Calculated properties

## Ba2SrCa (space group Cmm2)
optB88-vdW results
remark: doubtful
average Fermi velocity: 2.206 10⁵ m/s

## Ca3Cd (space group Pm-3m)
HSE06 results
remark: doubtful
average Fermi velocity: 4.537 10⁵ m/s

## MgTa2Zr (space group P4mm)
sX-LDA results
remark: doubtful
average Fermi velocity: 3.571 10⁵ m/s

## SrCaZnGa (space group F-43m), with the lattice vectors of SrCaMgGa
OFR2 results
remark: doubtful
average Fermi velocity: 6.076 10⁵ m/s

## AuInSTe (space group R3m)
optB88-vdW results
remark: doubtful
average Fermi velocity: 3.236 10⁵ m/s

## InGa (space group P4/mmm), with the lattice vectors of InSn
LDA results
remark: doubtful
average Fermi velocity: 12.43 10⁵ m/s

## SnSb3 (space group Pmm2)
LDA results
remark: doubtful
average Fermi velocity: 6.267 10⁵ m/s

## SrMgAu2 (space group P4/mmm)
r2SCAN results
remark: doubtful
average Fermi velocity: 7.159 10⁵ m/s

## LaAlGe (space group P-6m2)
r2SCAN results
remark: doubtful
average Fermi velocity: 4.458 10⁵ m/s

## AgSn3 (space group P4/mmm)
PBEsol results
remark: doubtful
average Fermi velocity: 10.19 10⁵ m/s
elastic constant C11: 86.59 GPa
elastic constant C12: 45.48 GPa
elastic constant C33: 56.27 GPa
elastic constant C44: 10.67 GPa
intraband plasma energy for polarisation parallel to the basal plane: 8.728 eV

## Nb2MoZn (space group P4/mmm), -2.25% uniaxial strain along [110], other dimensions held
BEEF-vdW results
remark: doubtful
average Fermi velocity: 4.095 10⁵ m/s

## TiPtNiZn (space group I-4m2), -0.75% uniaxial strain along [100]
LAK results
average Fermi velocity: 2.039 10⁵ m/s

## In2PtAg (space group P4/mmm)
HSE06 results
remark: doubtful
average Fermi velocity: 11.39 10⁵ m/s

## Ba3La (space group P-6m2), on the lattice of Ba3Sr
LDA results
remark: doubtful
average Fermi velocity: 2.041 10⁵ m/s